Compound, Symmetry, Theory, Stiffness coefficient c11 [GPa], Stiffness coefficient c12 [GPa], Stiffness coefficient c13 [GPa], Stiffness coefficient c33 [GPa], Stiffness coefficient c44 [GPa], Stiffness coefficient c14 [GPa]
CuCo₂FeCr₈S₁₆, "R3m, No. 160", r²SCAN, 159, 63.0, 58.6, 164, 43.5, -6.5